First-principles data

[HSE06] Bi2Ti4O11 (C2/m): theoretical minimum direct band gap = 3.99 eV, theoretical band-gap energy (incl. SOC) = 3.37 eV [experimental value: Bi2Ti4O11 (monoclinic, C2/c): optical gap = 3.24 eV (powder, UV-Vis diffuse reflectance)]
[r²SCAN] rhombohedral Ba6SrZr(BO3)6 (R-3), temperature: 600 K: phonon thermal conductivity in the a direction inside one 100 nm grain = 0.84 W m-1 K-1, single-grain lattice thermal conductivity κl (b axis, 100 nm grain) = 0.84 W m-1 K-1, lattice contribution to the thermal conductivity along c within one grain of size 100 nm = 0.98 W m-1 K-1